Computed values

crystal, space group, case, method, result
beta-molybdenum digermanide, -, -1.2% uniaxial strain along [100], MS-PBEl, mean density of states in a window of roughly ±0.2 eV centred on E_F 0.192 states/eV per atom; average v_F 4.081 10⁵ m/s; elastic strain energy 2.085 meV/atom; applied uniaxial stress (σ > 0 for tension) -3.512 GPa
WTiSi, Pmmn, on the lattice of WMoSi, WC, mean density of states in a window of roughly ±0.2 eV centred on E_F 0.569 states/eV per atom
Ir1 Rh3 W4, Fmm2, -, AM05, mean density of states in a window of roughly ±0.2 eV centred on E_F 0.703 states/eV per atom
Ba1 Ga2 Pt1 Zn1, I-4m2, -, r²SCAN+rVV10, mean density of states in a window of roughly ±0.2 eV centred on E_F 0.541 states/eV per atom